DFT results

At the HSE06+SOC level, hole transport in bismuth rhodium selenide BiRhSe (P2$_1$3, No. 198) shows a Seebeck coefficient at 600 K and a carrier concentration of 1e+18 cm⁻³ of 413 μV K⁻¹, a Seebeck coefficient at 600 K and a carrier concentration of 1e+19 cm⁻³ of 409 μV K⁻¹, a Seebeck coefficient at 600 K and a carrier concentration of 1e+20 cm⁻³ of 225 μV K⁻¹ and a Seebeck coefficient at 600 K and a carrier concentration of 1e+21 cm⁻³ of 85 μV K⁻¹.
According to r2SCAN+SOC, electrons in Ge2Sb2Se5 (P-3m1) (remark: The undoped crystal's own electrons and holes change the coefficient by 10 μV/K or more up to 10¹⁹ per cm³ at 600 K and up to 10¹⁹ at 900 K, and the second set's often at heavier doping and lower temperature too. Those values, of which some even have their sign reversed, hang on the gap, and on giving electrons and holes the same relaxation time. r2SCAN usually makes a gap too narrow. HSE06 gives these bands a gap of 0.38 eV) has a Seebeck coefficient at 600 K and a carrier concentration of 1e+18 cm⁻³ of -120 μV K⁻¹, a Seebeck coefficient at 600 K and a carrier concentration of 1e+19 cm⁻³ of -255 μV K⁻¹ and a Seebeck coefficient at 600 K and a carrier concentration of 1e+20 cm⁻³ of -147 μV K⁻¹.